Computed values

HoIrGe (Pnma) by r²SCAN (remark: 4f levels left out) -> E_hull 0.0 meV per atom, DOS(EF) 0.31 per eV per atom, γ_band 2.19 mJ/(mol K²), density ρ 12.96 g/cm3, ΔHf (incl. SOC) -1.045 eV/atom
Tl2Mn2TiS6 (C2/m) by r²SCAN -> E_hull 35 meV per atom, cohesive energy 3.94 eV/atom, DOS(EF) 0.44 per eV per atom, γ_band 11.4 mJ/(mol K²), density ρ 5.14 g/cm3, ΔHf (incl. SOC) -0.910 eV/atom
Fe6GaGe (P-6m2) by r²SCAN -> E_hull 37 meV per atom, cohesive energy 4.40 eV/atom, DOS(EF) 0.50 per eV per atom, γ_band 9.44 mJ/(mol K²), density ρ 8.13 g/cm3
TiPd4Pt (Cmmm) by r²SCAN -> E_hull 2 meV per atom, cohesive energy 5.01 eV/atom, DOS(EF) 0.48 per eV per atom, γ_band 6.84 mJ/(mol K²), density ρ 12.41 g/cm3, ΔHf (incl. SOC) -0.540 eV/atom